Computed values

According to r²SCAN+rVV10, TmCuTe2 (P3m1) has a cell volume V of 108.1 Å³, a number of formula units Z of 1 and a volume per atom of 27.03 Å³. At the rSCAN level, Cd2SiGePAs3 (P1) shows a conventional cell volume of 191.2 Å³ and a number of atoms in the cell of 8.